{"formula": "Ca₂Fe₂O₅", "sg": "Pnma", "xc": "r2SCAN", "m_spin(Fe) [Bohr magnetons]": 3.74, "experiment": "ordered moment 4.5 μB (for Fe, 4.2 K)"}
{"formula": "magnetite (Fe3O4)", "sg": "Fd-3m", "xc": "RPBE", "m_spin(Fe) [Bohr magnetons]": 3.47, "experiment": "ordered moment 4 μB (powder, for Fe, 298 K, A (tetrahedral) site, room temperature uncertain)"}